Simulation summary

When a vacancy on the S sublattice in tungsten sulfide selenide (WSeS) (P3̄m1) is calculated with the study of a defect in HSE06 (with r2SCAN+rVV10's lattice and size correction), the HSE06-calculated depth of the deepest anion vacancy defect level, measured from the nearer of the VBM and CBM is 0.24 eV.